{"formula": "PbSi3Ge4", "sg": "Pm", "xc": "PET-MAD-S 1.6 (machine-learned potential)", "unit cell volume [Å³]": 190.8, "number of atoms in the cell": 8, "volume per atom [Å³]": 23.85}
{"formula": "rock-salt MnN", "sg": "Fm-3m", "xc": "r²SCAN", "conventional cell volume [Å³]": 73.44, "number of atoms in the cell": 8}
{"formula": "HoCs5Te4", "sg": "P-4m2", "xc": "PBE", "unit cell volume (Z = 2) [Å³]": 1220, "volume per atom [Å³]": 60.98}
{"formula": "Al4C2Si", "sg": "R3m", "xc": "PET-MAD-S 1.6 (machine-learned potential)", "remark": "doubtful: it relaxed to a cell whose proportions differ from the given one's by over 8%", "volume of the unit cell (hexagonal axes, 21 atoms) [Å³]": 287.2, "volume per atom [Å³]": 13.68}
{"formula": "SnIn6Sr2", "sg": "P-3m1", "xc": "MS-PBEl", "cell volume V (Z = 1) [Å³]": 260.7}
{"formula": "CoAsTe", "sg": "P2_12_12_1", "xc": "r²SCAN", "unit cell volume [Å³]": 220.9, "number of atoms in the cell": 12}
{"formula": "ZnMnF4", "sg": "Pnc2", "xc": "HSE06", "remark": "not the ground state", "cell volume V [Å³]": 147.9, "number of formula units Z": 2}
{"formula": "Ga6P5As", "sg": "Pmm2", "xc": "PET-OMAD-S (machine-learned potential)", "volume of the conventional unit cell (12 atoms) [Å³]": 246.1}
{"formula": "PbSiO3", "sg": "P2/c", "xc": "r²SCAN+rVV10", "volume of the unit cell [Å³]": 875.4, "number of atoms in the cell": 60}
{"formula": "AlTiN2", "sg": "Pmmn", "xc": "PBEsol", "conventional cell volume [Å³]": 70.79, "number of formula units Z": 2, "volume per atom [Å³]": 8.849}
{"formula": "monoclinic wolframite-type copper tungstate", "sg": "P2/c", "xc": "HSE12", "remark": "not the ground state", "unit cell volume [Å³]": 130.7, "number of atoms in the cell": 12}
{"formula": "SnO", "sg": "F-43m", "xc": "rVV10", "volume of the unit cell (Z = 4) [Å³]": 165.9}
{"formula": "Ta3Ge2Si4", "sg": "Fmm2", "xc": "r²SCAN", "cell volume (Z = 4) [Å³]": 541.6}
{"formula": "Cu3Ni2Pt", "sg": "Amm2", "xc": "PBEsol", "unit cell volume [Å³]": 140.9, "number of formula units Z": 2}
{"formula": "Ni7Zn", "sg": "Fm-3m", "xc": "HSE06", "volume of the conventional unit cell (32 atoms) [Å³]": 362.3, "volume per atom [Å³]": 11.32}
{"formula": "HgAg2SiS3Te", "sg": "Cm", "xc": "rev-vdW-DF2", "unit cell volume (16 atoms) [Å³]": 392.3}
{"formula": "Zn2IrRh3", "sg": "P4/mmm", "xc": "r²SCAN", "unit cell volume (Z = 1) [Å³]": 81.42}
{"formula": "Sr2PtAuN", "sg": "P4/mmm", "xc": "r²SCAN", "conventional cell volume (Z = 1) [Å³]": 111.3, "volume per atom [Å³]": 22.27}
{"formula": "PtIrW2", "sg": "Pmm2", "xc": "PBEsol", "unit cell volume (Z = 1) [Å³]": 59.43, "volume per atom [Å³]": 14.86}
{"formula": "ZnCaO2", "sg": "P3_121", "xc": "HSE06", "volume of the unit cell [Å³]": 166.3, "number of atoms in the cell": 12}
{"formula": "RuSrSi2", "sg": "P2_1/m", "xc": "PET-OMAD-S (machine-learned potential)", "unit cell volume (8 atoms) [Å³]": 150.8}
{"formula": "Cr2NbC2", "sg": "R-3m", "xc": "PBEsol", "cell volume V (hexagonal axes) [Å³]": 154.5, "number of formula units Z": 3}
{"formula": "RuNiMo", "sg": "P-6m2", "xc": "r²SCAN", "conventional cell volume [Å³]": 40.28, "number of atoms in the cell": 3, "volume per atom [Å³]": 13.43}
{"formula": "strontium carbide-II", "sg": "C2/c", "xc": "r²SCAN", "unit-cell volume [Å³]": 231.2, "number of atoms in the cell": 12, "volume per atom [Å³]": 19.27}
{"formula": "Ni4Y2Ge3Si", "sg": "P-4m2", "xc": "r²SCAN", "conventional cell volume [Å³]": 154.5, "number of atoms in the cell": 10}
{"formula": "Au3InO6", "sg": "P-1", "xc": "SCAN+rVV10", "volume of the unit cell (10 atoms) [Å³]": 134.2, "volume per atom [Å³]": 13.42}
{"formula": "Al2Ti", "sg": "P6_422", "xc": "MACE-MPA-0 (machine-learned potential)", "unit cell volume (9 atoms) [Å³]": 150.4, "volume per atom [Å³]": 16.71}
{"formula": "FeSi-type cobalt monosilicide", "xc": "PET-OMat-S (machine-learned potential)", "unit cell volume (8 atoms) [Å³]": 86.87}
{"formula": "PbCd7S7Se", "sg": "R3m", "xc": "r²SCAN", "unit-cell volume (hexagonal axes) [Å³]": 1289, "number of formula units Z": 3}
{"formula": "C16H22O8", "sg": "P-1", "xc": "HSE06+D3(BJ)", "remark": "doubtful: the cell isn't fully relaxed", "conventional cell volume [Å³]": 428.6, "number of formula units Z": 1}
{"formula": "HfCd3Mg3O8", "sg": "C2/m", "xc": "PBEsol", "unit cell volume [Å³]": 367.7, "number of atoms in the cell": 30, "volume per atom [Å³]": 12.26}
{"formula": "InAlPSb", "sg": "P3m1", "xc": "PBEsol", "unit cell volume [Å³]": 108.9, "number of formula units Z": 1}